First-principles data

With r²SCAN, we obtain for Ti₇Ge (Cm) a formation energy per atom of -0.21 eV/atom. With r2SCAN+rVV10 with HSE06 band edges, we obtain for nickel replacing tin in Sn₂CdBeAs₄ (I-4) (2d site at (0, 0.5, 0.75)) a ZPL energy for electron capture by the 0 charge state of 0.42 eV, an E_rel (e⁻ capture at q = 0) of 0.14 eV, an average phonon energy for electron capture in charge state 0 of 23 meV, a lower bound to the Huang-Rhys S factor for electron capture at a centre in charge state 0 of 6.2, a classical ΔE_b for nonradiative electron capture at charge 0 of 0.13 eV and a luminescence band maximum for radiative capture of an electron by the defect with charge 0 of 0.28 eV. With LAK, we obtain for Mg₂CdSeTe₂ (I-4m2) (remark: doubtful: it includes the strain energy of another functional's geometry) a formation energy per atom of -0.97 eV/atom. Calculations on the silicon self-interstitial in HP-clinoenstatite MgSiO₃ with r2SCAN with HSE06 band edges yield an unpaired-spin count for q = +4 of 0.00, an unpaired-spin count for q = +3 of 1, an unpaired-spin count for q = +2 of 0.00, an unpaired-spin count for q = 0 of 0.00, an unpaired-spin count for q = -1 of 1 and an unpaired-spin count for q = -2 of 0.00. Calculations on CuAuCs₄As₂ (C2/m) (uniaxially strained by +0.75% along [100]) with GGA-PBEsol yield a total energy per atom referenced to zero strain of 0.104 meV per atom and a uniaxial tensile stress (negative in compression) of 0.133 GPa. Calculations on SnP2O6 (Pbca) with r2SCAN+rVV10 yield an effective mass of electrons along the crystallographic b axis of 0.75 m_e, an electron effective mass along the c axis of 0.88 m_e and a conduction-band effective mass along a of 1.0 m_e. Calculations on ordered PbHf₀.₇₅Ti₀.₂₅O₃ (R3) with HSE yield a calculated electronic band gap of 3.97 eV. With SevenNet-0 (machine-learned potential), we obtain for NiPtRu₂ (R3m) (remark: without LO-TO splitting) a maximum zone-center phonon frequency (no LO-TO splitting) of 267 cm^-1. Calculations on AlVNb (Imma) with PET-OMat-S (machine-learned potential) yield a formation energy per atom of -0.19 eV/atom. Calculations on Ge₂As₂Te₅ (0001) [P-3m1] covered by ZrSiS (001) [P4/nmm] with r2SCAN+rVV10 yield a shortest interatomic distance across the interface of 3.61 Å and an interface dipole Δ of 0.188 eV. Calculations on La₂Sr₂O₅ (Cmce) with r²SCAN yield a zz component of the Sr electric-field-gradient tensor in its principal axis system of -11.1 ×10²¹ V/m², a (V_xx − V_yy)/V_zz at the Sr site of 0.90, a magnitude of e²qQ/h at the Sr site of 82.2 MHz, a highest zero-field quadrupole resonance frequency of the Sr nuclei of 12.8 MHz, a zz component of the La electric-field-gradient tensor in its principal axis system of -4.52 ×10²¹ V/m² and a (V_xx − V_yy)/V_zz at the La site of 0.02. Calculations on KYMnO4 (Pbcm) with r²SCAN yield a shear modulus of 54 GPa and a Young's modulus of 138 GPa. With r²SCAN, we obtain for NaInSe2 (R-3m) (at 300 K) a median phonon group velocity (heat-carrying modes, κ_max direction) of 1.5 km/s and a median lifetime of heat-carrying phonons along the direction of highest thermal conductivity of 3.7 ps. With r²SCAN, we obtain for ordered Rb₁.₅K₀.₅ZnPb (Pm) a calculated E_g^dir (with SOC) of 0.73 eV. With r2SCAN+rVV10, we obtain for NpZnKS₃ (Cmcm) a zz component of the K electric-field-gradient tensor in its principal axis system of -0.22 ×10²¹ V/m², a (V_xx − V_yy)/V_zz at the K site of 0.75, a magnitude of e²qQ/h at the K site of 0.323 MHz, a highest zero-field quadrupole resonance frequency of the K nuclei of 0.176 MHz, a zz component of the Zn electric-field-gradient tensor in its principal axis system of -4.88 ×10²¹ V/m² and a (V_xx − V_yy)/V_zz at the Zn site of 0.25. Calculations on the (001) surface of NdNi2Si2 (I4/mmm) (no spin) with GGA-PBEsol yield a surface formation energy of 1.78 J/m². Calculations on Pnma BeAl2O4(101) on Fd-3m Si(100) with r2SCAN+rVV10 yield an interface separation energy of 1.56 J/m², a shortest interatomic distance across the interface of 1.69 Å and an interface dipole Δ of -1.48 eV. Calculations on Ga₄Au₄Mg₅ (I4/m) with r²SCAN yield an elastic tensor component C11 of 102 GPa, an elastic tensor component C12 of 71.7 GPa, an elastic tensor component C13 of 64.8 GPa, an elastic tensor component C33 of 102 GPa, an elastic tensor component C44 of 18.6 GPa and an elastic tensor component C66 of 13.6 GPa. With r²SCAN, we obtain for AlS (Pnnm) a volume of 23.2 Å³/atom. With r²SCAN, we obtain for Al₂Pd₉Hf (P4/mmm) an incompressibility of 184 GPa. With r²SCAN, we obtain for Zn₂PuLaSb₂O₂ (P4mm) a zz component of the La electric-field-gradient tensor in its principal axis system of 9.86 ×10²¹ V/m², a (V_xx − V_yy)/V_zz at the La site of 0.02, a magnitude of e²qQ/h at the La site of 49.1 MHz, a highest zero-field quadrupole resonance frequency of the La nuclei of 10.5 MHz, a zz component of the Zn electric-field-gradient tensor in its principal axis system of 1.15 ×10²¹ V/m² and a (V_xx − V_yy)/V_zz at the Zn site of 0.84. With r²SCAN, we obtain for an isolated Ag impurity in L10 IrMn (remark: it replaces Ir; with a chemical potential of -0.66 eV for the replaced atom) an enthalpy of dissolution of the solute from its elemental form of 0.71 eV. Calculations on CuPdRhZr (F-43m) with r²SCAN yield a number of 3d electrons per copper atom in filled states of 9.7 and a centroid of the occupied Cu 3d PDOS (E_F = 0) of -2.66 eV. Calculations on Au₂La₂S₅O (P1) with SevenNet-l3i5+D3(BJ) (machine-learned potential) yield a volume of 22.0 Å³/atom.